- Ge1 Mg1 O4 Zn1 (Imma): r2SCAN avg. distance from Zn to its 6 NNs 2.091 Å